Computed values

| Compound | Space group | Method | Result |
|---|---|---|---|
| monoclinic Ba$_{3}$TeO$_{6}$ | No. 14 | r2SCAN | electron density of states mass 0.66 m_e; effective density of conduction states at 300 K 1.3e+19 per cm³; distance to the next conduction band 0.10 eV; hole mass 7.3 m_e; hole density of states mass 9.2 m_e; effective density of valence states at 300 K 7e+20 per cm³ |
| triclinic Ga$_{2}$ZnTeSe$_{3}$ | No. 1 | r²SCAN + spin-orbit coupling | undoped Seebeck coefficient (best conducting, 900 K) -258 μV/K; undoped Seebeck coefficient (second, 900 K) -687 μV/K; undoped Seebeck coefficient (third, 900 K) -776 μV/K |
| YSi$_{2}$(001) (I4$_{1}$/amd) deposited on NbSb$_{2}$(20$\bar{1}$) (C2/m) | - | r²SCAN+rVV10 | work of separation 1.19 J/m²; shortest distance across 2.55 Å; contact potential -0.194 eV |
| IrSbP | P21/c | SevenNet-0 (machine-learned potential) | bulk modulus 121 GPa |